First-principles data

With r2SCAN with HSE06 band edges, we obtain for a $\mathrm{Va_{O}}$ center in GaO$_{5}$ScSr$_{2}$ (Ima2) (site 8c at 0.01 0.75 0.25) (remark: further charges may be stable) a unpaired electrons (charge +2) of 0.00, a unpaired electrons (charge +1) of 1 and a unpaired electrons (charge 0) of 0.00.
With r2SCAN with HSE06 band edges, we obtain for In vacancy in InAl3N4 (Cm) a unpaired electrons (charge -3) of 0.00.